First-principles data

We ran DFT (r2SCAN) on Ga5P3Te2S (space group Pmm2, No. 25) (T = 600 K) and found that its κL along a in a single 100 nm grain is 4.9 W m-1 K-1, its κL ∥ b (within one 100 nm grain) is 3.0 W m-1 K-1 and its single-grain lattice thermal conductivity κl (c axis, 100 nm grain) is 2.2 W m-1 K-1.
When FrTl3Br8 (space group P-3m1, No. 164) is calculated with r²SCAN+rVV10, the mean Bader charge on francium atoms is 0.88 e, the mean Bader charge on thallium atoms is 0.98 e and the mean Bader charge on bromine atoms is -0.48 e.
We ran hybrid DFT (HSE06) on platinum monoboride (space group I4/mmm, No. 139) (remark: doubtful: it includes the strain energy of another functional's geometry) and found that its formation energy from the elements is -0.26 eV per atom.
When CsHS (space group P21/m) (+0.5% biaxial strain in the (010) plane) is calculated with DFT (r2SCAN), the min. optical phonon freq. at Γ (imag. as negative) is 22.29 cm^-1, the relative permittivity εr (electronic contribution, averaged over directions) is 2.680 and the direction-averaged n(0) is 1.637.
When Pd3Au2 (space group P21/m) is calculated with DFT (r2SCAN), the average QTAIM atomic volume of Pd is 15.2 Å^3 and the average QTAIM atomic volume of Au is 17.3 Å^3.
We ran r²SCAN+rVV10 on La3Cu3Bi4 (space group I-43d) and found that its occupation n_5d per La atom is 2.2, its normalized first moment of the occupied La 5d projected density of states about the VBM is -2.32 eV, its occupation n_4f per La atom is 0.2, its normalized first moment of the occupied La 4f projected density of states about the VBM is -1.49 eV, its occupation n_3d per Cu atom is 9.7 and its normalized first moment of the occupied Cu 3d projected density of states about the VBM is -3.14 eV.
When Heusler TiRu2Si (+0.5% [110] uniaxial strain) is calculated with optB88-vdW, the mean atomic volume is 13.7 Å3/atom.
We ran DFT (r2SCAN) on wurtzite gallium arsenide and found that its peak electromechanical coupling k² of the shear thickness mode is 0.3 %, its largest effective transverse piezoelectric coefficient of a clamped film is 0.16 C m⁻² and its energy-harvesting figure of merit FOM_max is 0.2 GPa.
We ran DFT-PBEsol on BaSr2Al4O9 (space group R-3m, No. 166) and found that its static relative permittivity is 16.5.
We ran r²SCAN+SOC on electrons in BaGeF6 (space group R-3m) and found that its Seebeck coefficient S at T = 300 K and doping concentration 1e+18 cm⁻³ is -429 μV/K, its Seebeck coefficient S at T = 300 K and doping concentration 1e+19 cm⁻³ is -236 μV/K and its Seebeck coefficient S at T = 300 K and doping concentration 1e+20 cm⁻³ is -82 μV/K.
When a film with its surfaces parallel to the (001) planes of lithium ytterbium oxide (thickness ~7 Å, Fe replacing the outermost Yb atoms) is calculated with DFT-PBEsol (remark: doubtful), the density of states N(E) averaged over approximately EF ± 0.2 eV is 0.637 states/eV per atom and the spin polarization P close to the Fermi level is 84.54 %.
We ran DFT (r2SCAN) on VRu3Ir (space group P2_1/m, No. 11) and found that its total magnetic moment per atom is 0.09 μB per atom.
We ran r²SCAN-L on a La atom occupying a Ca lattice site in Ca2MgCu4Si3 (space group C222, No. 21) (on 1 of 6 sublattice sites) and found that its density of states N(E) averaged over approximately EF ± 0.4 eV is 0.419 states/eV per atom.
We ran r²SCAN+rVV10 shifted to the HSE06 gap on Cs4(O2)F3 (space group C2/c, No. 15) and found that its calculated absorption edge offset above Eg is 0.03 eV, its direct absorption onset at α = 10 μm⁻¹ is 6.92 eV, its α_dir(589 nm) is 0.00 per μm and its maximum theoretical PV efficiency for a 0.5-micrometer-thick absorber (direct absorption only) is 3.2 %.
We ran r²SCAN+rVV10 on NaLiCa4Sb2O2 (space group P2/m, No. 10) and found that its calculated density is 3.79 g/cc, its energy relative to competing phases is 49 meV/atom and its E_coh is 4.18 eV per atom.
When the (110) face of Ba3Zn5In2O11 (space group F-43m, No. 216) (ZnO2 (out of Zn3InO6) termination above 2 Ba, O, Zn2InO4 (out of Zn3InO6) and Ba2Zn4In2O8) is calculated with DFT (r2SCAN), the calculated surface band gap is 1.10 eV.
We ran DFT (r2SCAN) on Ra2ScO3F (space group I4mm, No. 107) (T = 300 K) and found that its κL along a in a single 100 nm grain is 3.5 W m-1 K-1, its κL ∥ b (within one 100 nm grain) is 3.5 W m-1 K-1 and its single-grain lattice thermal conductivity κl (c axis, 100 nm grain) is 1.4 W m-1 K-1.
We ran DFT-PBEsol on an Au atom occupying an Ag lattice site in BaMg2AgZn (space group I4mm, No. 107) (on 1 of 9 sublattice sites) and found that its density of states N(E) averaged over approximately EF ± 0.4 eV is 0.664 states/eV per atom.
When the (100) surface of KMnO4 (space group Pnma) (ending in KO over O, from the bulk band edges) is calculated with DFT (r2SCAN), the surface EA is 4.84 eV.
When Hf2Ni3Cu2 (space group C2/m, No. 12) is calculated with DFT (r2SCAN), the DOS(EF) (with SOC) is 0.70 per eV per atom and the cohesive energy per atom with spin-orbit coupling (SOC) is 5.10 eV per atom.
When amorphous Ni50B33Mo17 is calculated with DFT (r2SCAN) (remark: a learned potential made the glass), the mass density (ρ) is 8.29 g/cc.
We ran r²SCAN+rVV10 on P63/mmc C(0001) on I-42d AgInTe2(110) (remark: this method failed a lab check: work of separation) and found that its ideal work of separation (W_sep) is 0.20 J/m².
We ran DFT (r2SCAN) on GaRuO4 (space group P2_1/c, No. 14) and found that its distance to the convex hull is 5 meV/atom, its E_coh is 4.88 eV per atom and its calculated density is 6.29 g/cc.
When Rb2PbRhCl8 (space group P-1, No. 2) is calculated with r²SCAN+rVV10, the electric field gradient Vzz at Rb is -2.26 ×10²¹ V/m², the electric field gradient asymmetry η at the rubidium nucleus is 0.82, the magnitude of the Rb quadrupole coupling constant is 7.29 MHz, the maximum rubidium nuclear quadrupole resonance (NQR) frequency is 4.04 MHz, the electric field gradient Vzz at Pb is -31.4 ×10²¹ V/m² and the electric field gradient asymmetry η at the lead nucleus is 0.92.